PBEsol gives ordered In0.5Ga0.5P (Cm) a cell volume V of 361.7 Å³ and a number of atoms in the cell of 16.
r2SCAN+rVV10 predicts that ScMgSbO5 (P21/c) has a volume of the unit cell of 349.4 Å³ and a number of formula units Z of 4.
PET-OMat-S (machine-learned potential) gives disilver oxide (Cmcm) a unit cell volume (12 atoms) of 197.9 Å³.
PET-MAD-S 1.6+D3(BJ) (machine-learned potential) gives BiSe2S3F (P1) a unit cell volume (7 atoms) of 172.0 Å³.